Q: What does r²SCAN give for Ca2BN2Cl (Pnma)?
A: The energy above hull is 0.0 meV/atom, the cohesive energy is 5.30 eV/atom and the density is 2.52 g/cm³.
In experiments on Ca2BN2Cl (orthorhombic), the density is 2.5 g/cm³ (from X-ray cell).

Q: What does r2SCAN+rVV10 give for GaNa3K6P4 (P63/mmc)?
A: The energy above hull is 0.0 meV/atom, the cohesive energy is 2.39 eV/atom and the density is 2.25 g/cm³.

Task: estimate the r²SCAN result for PdP3O9 (P-1).
Answer: energy above hull 0.0 meV/atom, cohesive energy 4.95 eV/atom and density 3.14 g/cm³

Task: estimate the r²SCAN result for KSbClF3 (Pbca).
Answer: energy above hull 0.0 meV/atom, cohesive energy 3.67 eV/atom, density 3.54 g/cm³ and formation energy with spin-orbit coupling -2.437 eV/atom
As measured, it has a density of 3.5 g/cm³ (measured density).

Task: estimate the r2SCAN+U+rVV10 result for ZrTiBr4 (Cm).
Answer: energy above hull 88 meV/atom and density 4.97 g/cm³

Q: What does r2SCAN+rVV10 give for C14H11AgN6O3 (P-1)?
A: The energy above hull is 320 meV/atom, the cohesive energy is 5.03 eV/atom and the density is 2.05 g/cm³.

Task: estimate the r²SCAN result for cubic perovskite HgCsF3.
Answer: energy above hull 0.0 meV/atom, cohesive energy 2.96 eV/atom, density 6.72 g/cm³ and formation energy with spin-orbit coupling -2.191 eV/atom

Task: estimate the r2SCAN+rVV10 result for TlAgAt2 (I4/mcm).
Answer: energy above hull 6 meV/atom, density 8.70 g/cm³ and formation energy with spin-orbit coupling -0.254 eV/atom